DFT results

crystal  symmetry  case  functional  remark  result
ThOs4As12  Im-3  electrons  r2SCAN+SOC  The undoped crystal's own electrons and holes change the coefficient by 10 μV/K or more up to 10¹⁹ per cm³ at 600 K and up to 10²⁰ at 900 K, and the second set's often at heavier doping and lower temperature too. Those values, of which some even have their sign reversed, hang on the gap, and on giving electrons and holes the same relaxation time. r2SCAN usually makes a gap too narrow. HSE06 gives these bands a gap of 0.65 eV  largest ratio of power factor to scattering time at 300 K 23 ×10¹⁰ W/(m K² s); largest ratio of power factor to scattering time at 600 K 38 ×10¹⁰ W/(m K² s); largest ratio of power factor to scattering time at 900 K 52 ×10¹⁰ W/(m K² s)
MgCaGe  Pnma  hole carriers  HSE06+SOC  -  largest ratio of power factor to scattering time at 300 K 5.3 ×10¹⁰ W/(m K² s); largest ratio of power factor to scattering time at 900 K 34 ×10¹⁰ W/(m K² s)
ZrCl4  P2/c  holes  r2SCAN+SOC  -  largest ratio of power factor to scattering time at 300 K 15 ×10¹⁰ W/(m K² s); largest ratio of power factor to scattering time at 600 K 23 ×10¹⁰ W/(m K² s); largest ratio of power factor to scattering time at 900 K 24 ×10¹⁰ W/(m K² s)
indium monosulfide (InS)  I4/mmm  hole carriers  r2SCAN+SOC  The undoped crystal's own electrons and holes change the coefficient by 10 μV/K or more up to 10¹⁹ per cm³ at 600 K and up to 10²⁰ at 900 K, and the second set's often at heavier doping and lower temperature too. Those values, of which some even have their sign reversed, hang on the gap, and on giving electrons and holes the same relaxation time. r2SCAN usually makes a gap too narrow. HSE06 gives these bands a gap of 0.63 eV  largest ratio of power factor to scattering time at 300 K 9.2 ×10¹⁰ W/(m K² s); largest ratio of power factor to scattering time at 600 K 30 ×10¹⁰ W/(m K² s); largest ratio of power factor to scattering time at 900 K 62 ×10¹⁰ W/(m K² s)
RhAsO<sub>4</sub>  I4<sub>1</sub>md  negative charge carriers (e⁻)  r2SCAN+SOC  The undoped crystal's own electrons and holes change the coefficient by 10 μV/K or more up to 10¹⁸ per cm³ at 300 K, up to 10¹⁹ at 600 K and up to 10²⁰ at 900 K, and the second set's often at heavier doping and lower temperature too. Those values hang on the gap, and on giving electrons and holes the same relaxation time. r2SCAN usually makes a gap too narrow. HSE06 gives these bands a gap of 1.50 eV  largest ratio of power factor to scattering time at 300 K 4.1 ×10¹⁰ W/(m K² s); largest ratio of power factor to scattering time at 600 K 11 ×10¹⁰ W/(m K² s); largest ratio of power factor to scattering time at 900 K 18 ×10¹⁰ W/(m K² s)
chalcopyrite-type CuPN<sub>2</sub>  -  negative charge carriers (e⁻)  HSE06+SOC  -  largest ratio of power factor to scattering time at 300 K 2.6 ×10¹⁰ W/(m K² s); largest ratio of power factor to scattering time at 600 K 7.4 ×10¹⁰ W/(m K² s); largest ratio of power factor to scattering time at 900 K 13 ×10¹⁰ W/(m K² s)
Ag2Mo2O7  P-1  electrons  r2SCAN+SOC  -  largest ratio of power factor to scattering time at 300 K 9.8 ×10¹⁰ W/(m K² s); largest ratio of power factor to scattering time at 600 K 18 ×10¹⁰ W/(m K² s); largest ratio of power factor to scattering time at 900 K 19 ×10¹⁰ W/(m K² s)
Cu2CdSiSe4  I-42m  electrons  HSE06+SOC  -  largest ratio of power factor to scattering time at 300 K 1.5 ×10¹⁰ W/(m K² s); largest ratio of power factor to scattering time at 600 K 4.0 ×10¹⁰ W/(m K² s); largest ratio of power factor to scattering time at 900 K 9.8 ×10¹⁰ W/(m K² s)